RaBe₂H₆ (C2/c, No. 15) was studied in r2SCAN, where its electron DOS mass mde equals 0.64 m0, its NC (300 K) equals 1.3e+19 per cm³, its splitting between the lowest and second-lowest conduction bands equals 1.22 eV, its effective hole mass equals 1.6 m0, its density of states effective mass of holes equals 2.9 m0 and its valence band effective density of states Nv at 300 K equals 1.3e+20 per cm³.
Within r2SCAN, ScSbO₄ (P2₁/c, No. 14) is found to have a conduction-band effective mass of 0.47 m0.
CuCdVO₄ (Cmcm, No. 63) was studied in r2SCAN, where its enthalpy of formation equals -1.79 eV atom⁻¹.
A defect pair of Al substituting for Zn and Al substituting for Zn in sphalerite (ZnS) was studied in HSE06, where its pairing energy (positive if bound) for EF at the VBM equals -0.48 eV, its pairing energy (positive if bound) for EF at midgap equals -0.48 eV, its pairing energy (positive if bound) for EF at the CBM equals 0.24 eV and its pairing energy (positive if bound) for neutral pair from neutral constituents equals 0.24 eV.
Within r2SCAN, Al₃P₂As (Pmm2, No. 25) is found to have a lowest q = 0 optical phonon frequency ν_opt (minus sign if imaginary) of 79.97 cm-1, an average lattice thermal conductivity at 300 K of 46.24 W/m-K and a mean phonon thermal conductivity κph at 300 K, excluding phonon-isotope scattering of 46.24 W/m-K.
TlSrVO₄ (P2₁2₁2₁, No. 19) was studied in r2SCAN, where its strongest IR peak position equals 789 cm-1, its absolute infrared intensity of the most intense band equals 1384 km/mol, its infrared intensity sum equals 4885 km/mol and its frequency of the highest polar LO mode equals 893 cm-1.
Within r2SCAN, PdAu2Zn3 (P4/mmm) is found to have a ⟨V_Bader⟩(Pd) of 16.9 Å³, a ⟨V_Bader⟩(Au) of 19.9 Å³ and a ⟨V_Bader⟩(Zn) of 11.3 Å³.
Within r2SCAN, a (111) slab of TaRu₃ (Pm3̄m, No. 221) (TaRu₃ termination above TaRu₃) is found to have a surface energy σ of 2.50 J/m2.